Computed values

Calculations on orthorhombic potassium lanthanum bromide (K2LaBr5) (Pnma) with r2SCAN+rVV10 yield an unsigned quadrupole coupling constant (QCC) of La of 26.3 MHz and a highest La NQR frequency of 5.13 MHz.
With r²SCAN, we obtain for LiMo2O5(AsO4) (Pmmn) an unsigned quadrupole coupling constant (QCC) of Mo of 3.95 MHz, a highest Mo NQR frequency of 1.18 MHz, an electric field gradient (EFG) Vzz at arsenic nuclei of -5.47 ×10²¹ V/m², an As quadrupolar asymmetry parameter ηQ of 0.92, an unsigned quadrupole coupling constant (QCC) of As of 41.1 MHz and a highest As NQR frequency of 23.3 MHz.
Calculations on orthorhombic Ca-Mg-Pd compound CaMg4Pd (Pmma) with r²SCAN yield an unsigned quadrupole coupling constant (QCC) of Pd of 43.5 MHz and a highest Pd NQR frequency of 12.8 MHz.
With r²SCAN, we obtain for trigonal AcSiBO5 (P3121) an unsigned quadrupole coupling constant (QCC) of B of 0.448 MHz and a highest B NQR frequency of 0.240 MHz.
With r²SCAN, we obtain for tetragonal V-Pt-In compound VPt6In (P4/mmm) an unsigned quadrupole coupling constant (QCC) of In of 46.1 MHz and a highest In NQR frequency of 7.69 MHz.
Calculations on tetragonal nickel indium germanide (Ni7InGe2) (I4/mmm) with r²SCAN yield an unsigned quadrupole coupling constant (QCC) of Ge of 4.64 MHz and a highest Ge NQR frequency of 0.774 MHz.
With r²SCAN, we obtain for trigonal thorium copper phosphide (ThCu2P2) (P-3m1) an unsigned quadrupole coupling constant (QCC) of Cu of 8.26 MHz, a highest Cu NQR frequency of 4.13 MHz, an electric field gradient (EFG) Vzz at phosphorus nuclei of 0.061 ×10²¹ V/m² and a P quadrupolar asymmetry parameter ηQ of 0.00.
Calculations on rhombohedral RbBiSeS (R3m) with r2SCAN+rVV10 yield an unsigned quadrupole coupling constant (QCC) of S of 3.15 MHz and a highest S NQR frequency of 1.58 MHz.
Calculations on tetragonal magnesium manganese selenide (Mg4MnSe5) (I-4) with r2SCAN+rVV10 yield an unsigned quadrupole coupling constant (QCC) of Mn of 0.221 MHz and a highest Mn NQR frequency of 0.066 MHz.
Calculations on tetragonal Zr2Ni2IrPtAl2 (P-4m2) with r²SCAN yield an unsigned quadrupole coupling constant (QCC) of Al of 1.39 MHz and a highest Al NQR frequency of 0.417 MHz.
With r²SCAN, we obtain for rhombohedral lanthanum magnesium copper germanide (LaMg2Cu2Ge2) (R-3m) an unsigned quadrupole coupling constant (QCC) of Mg of 1.83 MHz, a highest Mg NQR frequency of 0.550 MHz, an electric field gradient (EFG) Vzz at copper nuclei of 3.80 ×10²¹ V/m², a Cu quadrupolar asymmetry parameter ηQ of 0.00, an unsigned quadrupole coupling constant (QCC) of Cu of 20.2 MHz and a highest Cu NQR frequency of 10.1 MHz.
Calculations on monoclinic Na2B2S7 (C2/c) with r²SCAN yield an unsigned quadrupole coupling constant (QCC) of B of 0.133 MHz and a highest B NQR frequency of 0.076 MHz.
With r²SCAN, we obtain for tetragonal copper magnesium oxide (Cu2MgO4) (I41/a) an unsigned quadrupole coupling constant (QCC) of Mg of 4.15 MHz, a highest Mg NQR frequency of 1.25 MHz, an electric field gradient (EFG) Vzz at oxygen nuclei of -11.8 ×10²¹ V/m², an O quadrupolar asymmetry parameter ηQ of 0.60, an unsigned quadrupole coupling constant (QCC) of O of 7.31 MHz and a highest O NQR frequency of 2.07 MHz.
With r²SCAN, we obtain for monoclinic K2Mg2PoO6 (C2/m) an unsigned quadrupole coupling constant (QCC) of Mg of 4.86 MHz, a highest Mg NQR frequency of 1.43 MHz, an electric field gradient (EFG) Vzz at polonium nuclei of 9.97 ×10²¹ V/m² and a Po quadrupolar asymmetry parameter ηQ of 0.11.
With r²SCAN, we obtain for monoclinic lanthanum palladium germanide (La2PdGe) (P21/m) an unsigned quadrupole coupling constant (QCC) of Ge of 15.5 MHz and a highest Ge NQR frequency of 2.50 MHz.
With r²SCAN, we obtain for ZrCuGaAl (Pmmm) an unsigned quadrupole coupling constant (QCC) of Cu of 16.4 MHz, a highest Cu NQR frequency of 8.36 MHz, an electric field gradient (EFG) Vzz at gallium nuclei of 8.67 ×10²¹ V/m², a Ga quadrupolar asymmetry parameter ηQ of 0.10, an unsigned quadrupole coupling constant (QCC) of Ga of 35.8 MHz and a highest Ga NQR frequency of 18.0 MHz.
With r2SCAN+U, we obtain for Rb2NaMnO4 (P21/m) an unsigned quadrupole coupling constant (QCC) of Mn of 3.12 MHz and a highest Mn NQR frequency of 0.835 MHz.
With r²SCAN, we obtain for orthorhombic Sc-Ni-Ga compound Sc5NiGa2 (Pbam) an unsigned quadrupole coupling constant (QCC) of Ga of 30.2 MHz and a highest Ga NQR frequency of 15.1 MHz.
Calculations on hexagonal hafnium copper gallium carbide (Hf4CuGaC2) (P-6m2) with r²SCAN yield an unsigned quadrupole coupling constant (QCC) of Ga of 68.1 MHz, a highest Ga NQR frequency of 34.0 MHz, an electric field gradient (EFG) Vzz at carbon nuclei of 0.21 ×10²¹ V/m² and a C quadrupolar asymmetry parameter ηQ of 0.00.
Calculations on LaHfSb (I4/mmm) with r2SCAN+rVV10 yield an unsigned quadrupole coupling constant (QCC) of Hf of 628 MHz, a highest Hf NQR frequency of 120 MHz, an electric field gradient (EFG) Vzz at antimony nuclei of 2.21 ×10²¹ V/m², a Sb quadrupolar asymmetry parameter ηQ of 0.00, an unsigned quadrupole coupling constant (QCC) of Sb of 29.1 MHz and a highest Sb NQR frequency of 8.72 MHz.
Calculations on orthorhombic cesium potassium sulfide (CsKS3) (Cmc21) with r2SCAN+rVV10 yield an unsigned quadrupole coupling constant (QCC) of K of 0.800 MHz and a highest K NQR frequency of 0.406 MHz.
Calculations on monoclinic barium platinum aluminum germanide (Ba2Pt6AlGe) (C2/m) with r²SCAN yield an unsigned quadrupole coupling constant (QCC) of Al of 15.0 MHz, a highest Al NQR frequency of 4.47 MHz, an electric field gradient (EFG) Vzz at germanium nuclei of -8.90 ×10²¹ V/m², a Ge quadrupolar asymmetry parameter ηQ of 0.01, an unsigned quadrupole coupling constant (QCC) of Ge of 42.2 MHz and a highest Ge NQR frequency of 7.03 MHz.
With r2SCAN+rVV10, we obtain for CsNaS (P4/nmm) an unsigned quadrupole coupling constant (QCC) of Na of 1.16 MHz, a highest Na NQR frequency of 0.582 MHz, an electric field gradient (EFG) Vzz at sulfur nuclei of 0.41 ×10²¹ V/m², a S quadrupolar asymmetry parameter ηQ of 0.00, an unsigned quadrupole coupling constant (QCC) of S of 0.681 MHz and a highest S NQR frequency of 0.340 MHz.
With r2SCAN+U, we obtain for triclinic calcium copper iridium oxide (CaCuIrO5) (P-1) an unsigned quadrupole coupling constant (QCC) of Cu of 77.6 MHz and a highest Cu NQR frequency of 39.2 MHz.
Calculations on Cs3CmSb2O6 (P-3m1) with r²SCAN yield an unsigned quadrupole coupling constant (QCC) of O of 5.17 MHz and a highest O NQR frequency of 1.55 MHz.
With r2SCAN+rVV10, we obtain for trigonal RbHgAsCl6 (P312) an unsigned quadrupole coupling constant (QCC) of As of 0.802 MHz, a highest As NQR frequency of 0.401 MHz, an electric field gradient (EFG) Vzz at chlorine nuclei of -11.4 ×10²¹ V/m², a Cl quadrupolar asymmetry parameter ηQ of 0.87, an unsigned quadrupole coupling constant (QCC) of Cl of 22.5 MHz and a highest Cl NQR frequency of 12.6 MHz.
With r²SCAN, we obtain for monoclinic KCaBO3 (C2/m) an unsigned quadrupole coupling constant (QCC) of B of 2.60 MHz and a highest B NQR frequency of 1.30 MHz.
With r2SCAN+rVV10, we obtain for monoclinic CaI2·2H2O (C2/m) an unsigned quadrupole coupling constant (QCC) of O of 9.45 MHz, a highest O NQR frequency of 2.61 MHz, an electric field gradient (EFG) Vzz at hydrogen nuclei of 3.89 ×10²¹ V/m², a H quadrupolar asymmetry parameter ηQ of 0.14, an unsigned quadrupole coupling constant (QCC) of H of 0.269 MHz and a highest H NQR frequency of 0.211 MHz.
With r²SCAN, we obtain for rhombohedral potassium plutonium palladium hydride (K2PuPd3H12) (R-3m) an unsigned quadrupole coupling constant (QCC) of Pd of 114 MHz and a highest Pd NQR frequency of 34.2 MHz.
Calculations on trigonal Nd2GeCl2 (P-3m1) with r2SCAN+rVV10 yield an unsigned quadrupole coupling constant (QCC) of Cl of 3.12 MHz and a highest Cl NQR frequency of 1.56 MHz.
With r²SCAN, we obtain for tetragonal Nb-V-Al compound NbVAl2 (P4/mmm) an unsigned quadrupole coupling constant (QCC) of V of 3.39 MHz, a highest V NQR frequency of 0.726 MHz, an electric field gradient (EFG) Vzz at aluminum nuclei of -2.40 ×10²¹ V/m², an Al quadrupolar asymmetry parameter ηQ of 0.31, an unsigned quadrupole coupling constant (QCC) of Al of 8.51 MHz and a highest Al NQR frequency of 2.51 MHz.
Calculations on orthorhombic zirconium palladium antimonide (ZrPd4Sb) (Cmmm) with r²SCAN yield an unsigned quadrupole coupling constant (QCC) of Sb of 83.0 MHz and a highest Sb NQR frequency of 23.7 MHz.